Crystal, Symmetry, Functional, Remark, Result
Cu₂O, Pn3̄m, PBE, -, volume of the unit cell (6 atoms) 80.71 Å³
Ni₅SnSe₂, I4/mmm, r2SCAN+rVV10, -, volume of the unit cell (16 atoms) 243.4 Å³; volume per atom 15.21 Å³
Ta₅Rh₄Ir, P4/mmm, r2SCAN, -, volume of the unit cell 156.6 Å³; number of formula units Z 1; volume per atom 15.66 Å³
C22H15Br2O6P, P1, r2SCAN+D3(BJ), -, volume of the unit cell 516.7 Å³; number of atoms in the cell 46; volume per atom 11.23 Å³
Ca₂LaZn₂Ga₂, R3̄m, r2SCAN, -, "volume of the unit cell (hexagonal axes, Z = 3) 547.3 Å³; volume per atom 26.06 Å³"
BiSn₂Te₃, Cmcm, vdW-DF-cx, -, volume of the unit cell 736.3 Å³; number of atoms in the cell 24; volume per atom 30.68 Å³
In₃AlN₄, Cm, PBEsol, -, volume of the unit cell 226.2 Å³; number of atoms in the cell 16
Al₃GaTe₄, I422, LDA, -, volume of the unit cell 423.3 Å³; number of formula units Z 2
grattarolaite (Fe₃PO₇), R3m, LDA, not the ground state, "volume of the unit cell (hexagonal axes, 33 atoms) 375.2 Å³"
BaMnGe, P4/nmm, PET-OMat-S (machine-learned potential), -, volume of the unit cell (6 atoms) 179.2 Å³
Au2GaAsSe4, I-4, SCAN+rVV10, -, volume of the unit cell (Z = 2) 403.9 Å³
In₇AlP₈, F4̄3m, LDA, -, volume of the unit cell (64 atoms) 1547 Å³; volume per atom 24.17 Å³
NiAuSi₂, Pmn2₁, PBE, -, volume of the unit cell 120.8 Å³; number of formula units Z 2; volume per atom 15.11 Å³
Ta₃W₂Mo, P2/m, HSE06, -, volume of the unit cell (6 atoms) 100.4 Å³
Rb₂SrGeSe₄, P2₁2₁2, r2SCAN, -, volume of the unit cell 564.8 Å³; number of atoms in the cell 16
CrMnIr₂, P4/mmm, r2SCAN, -, volume of the unit cell (Z = 1) 54.24 Å³
zinc-blende SnC, F4̄3m, PBE, -, volume of the unit cell 132.5 Å³; number of formula units Z 4; volume per atom 16.57 Å³
Hf3PtSe8, P1, SevenNet-l3i5+D3(BJ) (machine-learned potential), -, volume of the unit cell 554.7 Å³; number of formula units Z 2
Ga₂GeSe, I4̄2d, AM05, -, volume of the unit cell (16 atoms) 380.4 Å³; volume per atom 23.77 Å³
MgIn₃, Pm3̄m, PBEsol, -, volume of the unit cell (Z = 1) 95.35 Å³
Na₂CdSiSeTe₃, Cm, r2SCAN+rVV10+SOC, -, volume of the unit cell (16 atoms) 485.1 Å³; volume per atom 30.32 Å³
AgCu₂Ti, F4̄3m, PBE, -, volume of the unit cell 233.9 Å³; number of atoms in the cell 16
MnGe2O6, P42/mnm, HSE06, -, volume of the unit cell 166.1 Å³; number of formula units Z 2; volume per atom 9.230 Å³
VMoN₂, P3̄m1, PBEsol, -, volume of the unit cell (4 atoms) 36.42 Å³; volume per atom 9.105 Å³
La₃YN, Pm3̄m, MACE-MPA-0 (machine-learned potential), -, volume of the unit cell 142.9 Å³; number of atoms in the cell 5
NaCl-type CaTe, -, r2SCAN, -, volume of the unit cell 260.7 Å³; number of formula units Z 4; volume per atom 32.59 Å³
PbBiAlTiO₆, P4₂/m, PBEsol, -, volume of the unit cell (40 atoms) 542.4 Å³
Ti₅Rh₄Al, P4/mmm, PBEsol, -, volume of the unit cell 147.0 Å³; number of atoms in the cell 10
Sc₂Ir₃Pb₂, R3m, r2SCAN, -, volume of the unit cell (hexagonal axes) 403.0 Å³; number of atoms in the cell 21
Ba₇CuBi₂, Cmc2₁, r2SCAN+rVV10, -, volume of the unit cell 1847 Å³; number of atoms in the cell 40; volume per atom 46.18 Å³
hexagonal-diamond Ge, -, GFN1-xTB (tight binding), -, volume of the unit cell (4 atoms) 97.41 Å³
La₂CuTi₂O₈, Pc, HSE06, -, volume of the unit cell 344.0 Å³; number of formula units Z 2